Simulation summary

With GGA-PBE, we obtain for SmRu₅ (P6/mmm, #191) a unit cell volume of 102.5 Å³, a number of atoms in the cell of 6 and a volume per atom of 17.09 Å³.
With r²SCAN, we obtain for KNa₃Rh₂O₆ (C2/m, #12) a cell volume V of 284.6 Å³ and a number of formula units Z of 2.
With r²SCAN, we obtain for PrCo₂In (Pmma, #51) a volume of the unit cell (Z = 2) of 157.4 Å³ and a volume per atom of 19.67 Å³.
Calculations on WCo3Al2 (P4/mmm) with PET-OMat-S (machine-learned potential) yield a volume of the unit cell (Z = 1) of 72.52 Å³.
With r²SCAN, we obtain for cubic CoGe a cell volume V (Z = 4) of 96.08 Å³.
With rev-vdW-DF2, we obtain for ordered GeTe₀.₅S₀.₅ (P4/mmm, #123) a volume of the unit cell of 97.62 Å³ and a number of atoms in the cell of 4.
Calculations on HfTiIr₂Co₂Ga₂ (P-4m2, #115) with GGA-PBEsol yield a unit-cell volume of 110.8 Å³ and a number of atoms in the cell of 8.
Calculations on Hf3Co4Al (R-3m) with PET-OMat-S (machine-learned potential) yield a cell volume (hexagonal axes, Z = 3) of 355.1 Å³.
With r²SCAN, we obtain for EuMgAg₅ (I-4m2, #119) a unit-cell volume (14 atoms) of 283.4 Å³.
With RPBE, we obtain for scheelite-type PbWO₄ a unit-cell volume of 395.5 Å³, a number of formula units Z of 4 and a volume per atom of 16.48 Å³.
Calculations on TiWFe2Os2Al2 (I-42d) with r²SCAN yield a unit-cell volume of 425.9 Å³ and a number of atoms in the cell of 32.
Calculations on AlBNP (P3m1, #156) with GGA-PBEsol yield a unit cell volume (12 atoms) of 136.1 Å³.
Calculations on Sr₂Sn (Pnma, #62) with r²SCAN yield a cell volume of 459.6 Å³, a number of atoms in the cell of 12 and a volume per atom of 38.30 Å³.
With optB86b-vdW, we obtain for Hg₂BC₂ (I4/mmm, #139) a unit cell volume of 140.5 Å³ and a number of formula units Z of 2.
Calculations on Hf8CoRhZn2 (I4/mmm) with MACE-MPA-0 (machine-learned potential) yield a unit cell volume of 455.3 Å³ and a number of atoms in the cell of 24.
With PET-OMat-S (machine-learned potential), we obtain for MgNiPd₂ (P4/mmm, #123) a volume of the conventional unit cell (4 atoms) of 57.19 Å³ and a volume per atom of 14.30 Å³.
Calculations on TiNiBe (Pnma) with r²SCAN yield a volume of the unit cell of 141.0 Å³ and a number of atoms in the cell of 12.
Calculations on Ra2AcNbO6 (C2/m) with r²SCAN yield a unit-cell volume (20 atoms) of 347.2 Å³.
Calculations on SnV₂O₆ (C2/m, #12) with r2SCAN+U yield a unit cell volume of 188.6 Å³, a number of formula units Z of 2 and a volume per atom of 10.48 Å³.
Calculations on CuMn14Se14At (I-4) with r²SCAN yield a conventional cell volume of 1514 Å³ and a number of formula units Z of 2.
Calculations on WSi₃C₄ (P3m1, #156) with GFN1-xTB (tight binding) yield a cell volume V of 190.1 Å³ and a number of formula units Z of 2.
Calculations on Lu2SeS2 (P3121) with r2SCAN+rVV10 yield a cell volume V of 733.8 Å³, a number of formula units Z of 6 and a volume per atom of 24.46 Å³.
Calculations on VAs (Cmcm, #63) with r²SCAN yield a unit-cell volume (24 atoms) of 355.7 Å³.
With SevenNet-0 (machine-learned potential), we obtain for SrScCu₁₀ (P6/mmm, #191) a volume of the conventional unit cell of 179.9 Å³ and a number of atoms in the cell of 12.